1. NaRbAs$_2$O$_6$ (C2/c, monoclinic): DFT-r2SCAN electron effective mass m$_n$* (density of states) 0.55 m0, effective density of states in the conduction band at 300 K 1e+19 cm⁻³, energy separation to the next conduction band 1.07 eV, hole effective mass 16 m0, effective hole mass for density of states calculations 11 m0, effective density of states at the valence band edge at 300 K 8.6e+20 cm⁻³
2. MnMg$_4$Se$_5$ (I$\bar{4}$, tetragonal): r²SCAN+rVV10 first-neighbor distance r(Mn–Se) 2.54 Å, first-neighbor distance r(Mg–Se) 2.56 Å
3. SnGe3S4 (Pm): r²SCAN+rVV10 effective hole mass for density of states calculations 1.7 m0, effective density of states at the valence band edge at 300 K 5.5e+19 cm⁻³, energy separation between the two highest valence bands 0.17 eV
4. GaMn$_4$Zr$_5$ (Pmmm, orthorhombic): DFT-r2SCAN total magnetic moment per atom 0.00 μB per atom